Ti2FeNiIr2Al2 in No. 115 | r²SCAN | N_3d(EF) of Ti in states/(eV·Ti atom): 0.40 | N_3d(EF) of Fe in states/(eV·Fe atom): 0.58 | N_3d(EF) of Ni in states/(eV·Ni atom): 0.71 | N_5d(EF) of Ir in states/(eV·Ir atom): 0.28 | N_3p(EF) of Al in states/(eV·Al atom): 0.19
YScCo2Al in No. 44 | r²SCAN | N_4d(EF) of Y in states/(eV·Y atom): 0.60 | N_3d(EF) of Sc in states/(eV·Sc atom): 0.70 | N_3d(EF) of Co in states/(eV·Co atom): 0.75 | N_3p(EF) of Al in states/(eV·Al atom): 0.62
MoNiSi in P21/m | r²SCAN | N_4d(EF) of Mo in states/(eV·Mo atom): 1.30 | N_3d(EF) of Ni in states/(eV·Ni atom): 0.67 | N_3p(EF) of Si in states/(eV·Si atom): 0.12
SrAg3In in No. 8 | r²SCAN | N_4d(EF) of Sr in states/(eV·Sr atom): 0.42 | N_4d(EF) of Ag in states/(eV·Ag atom): 0.035 | N_5s(EF) of In in states/(eV·In atom): 0.069 | N_5p(EF) of In in states/(eV·In atom): 0.70
HfV6P4 in No. 187 | r²SCAN | N_5d(EF) of Hf in states/(eV·Hf atom): 0.46 | N_3d(EF) of V in states/(eV·V atom): 0.82 | N_3p(EF) of P in states/(eV·P atom): 0.079
Ca4PdAg3 in No. 25 | r²SCAN | N_3d(EF) of Ca in states/(eV·Ca atom): 0.39 | N_4d(EF) of Pd in states/(eV·Pd atom): 0.096 | N_4d(EF) of Ag in states/(eV·Ag atom): 0.024
Ba2SrGa2Al3 in No. 194 | r²SCAN | N_5d(EF) of Ba in states/(eV·Ba atom): 0.56 | N_4d(EF) of Sr in states/(eV·Sr atom): 0.16 | N_4s(EF) of Ga in states/(eV·Ga atom): 0.023 | N_4p(EF) of Ga in states/(eV·Ga atom): 0.52 | N_3p(EF) of Al in states/(eV·Al atom): 0.35
LaPdSb in No. 194 | r2SCAN+rVV10 | N_5d(EF) of La in states/(eV·La atom): 0.34 | N_4f(EF) of La in states/(eV·La atom): 0.025 | N_4d(EF) of Pd in states/(eV·Pd atom): 0.029 | N_5s(EF) of Sb in states/(eV·Sb atom): 0.004 | N_5p(EF) of Sb in states/(eV·Sb atom): 0.055
VNiGe in No. 62 | r²SCAN | N_3d(EF) of V in states/(eV·V atom): 0.26 | N_3d(EF) of Ni in states/(eV·Ni atom): 0.13 | N_4s(EF) of Ge in states/(eV·Ge atom): 0.002 | N_4p(EF) of Ge in states/(eV·Ge atom): 0.044
Ho3Ir2Ge3 in No. 63 | r²SCAN | N_5d(EF) of Ho in states/(eV·Ho atom): 0.36 | N_5d(EF) of Ir in states/(eV·Ir atom): 0.40 | N_4s(EF) of Ge in states/(eV·Ge atom): 0.015 | N_4p(EF) of Ge in states/(eV·Ge atom): 0.26
Ca3Ni8Sn in No. 160 | r²SCAN | N_3d(EF) of Ca in states/(eV·Ca atom): 0.18 | N_3d(EF) of Ni in states/(eV·Ni atom): 0.79 | N_5s(EF) of Sn in states/(eV·Sn atom): 0.044 | N_5p(EF) of Sn in states/(eV·Sn atom): 0.47
La3MgGa2 in No. 123 | r²SCAN | N_5d(EF) of La in states/(eV·La atom): 0.70 | N_4f(EF) of La in states/(eV·La atom): 0.11 | N_4s(EF) of Ga in states/(eV·Ga atom): 0.037 | N_4p(EF) of Ga in states/(eV·Ga atom): 0.39